| compound | symmetry | case | functional | result |
|---|---|---|---|---|
| ScSnNbO$_6$ | P4$_2$nm, no. 102 | recoil-free γ-ray resonance absorption by tin-119 | r2SCAN | Sn isomer shift relative to CaSnO$_3$ or SnO$_2$ 0.05 mm/s; Sn Mössbauer ΔE$_Q$ 0.37 mm/s; electric field gradient V$_{zz}$ at Sn -4.42 ×10²¹ V/m²; η$_Q$(Sn) 0.00 |
| ZnGaSbTe | Pmm2 | - | r2SCAN+rVV10 | net spin moment 0.00 μB/atom |